| formula | space group | theory | remark | magnetic moment [μB/formula unit] |
|---|---|---|---|---|
| Mg2Sc3MnS8 | R-3m, No. 166 | r2SCAN meta-GGA | another spin order may be lower | 4.00 |
| Ru2HfSi | Fm-3m, No. 225 | r2SCAN meta-GGA | - | 0.00 |
| W2Co3Pt4 | C2/m, No. 12 | r2SCAN meta-GGA | - | 0.22 |
| PuSb | Pm-3m | TM | another spin order may be lower | 5.69 |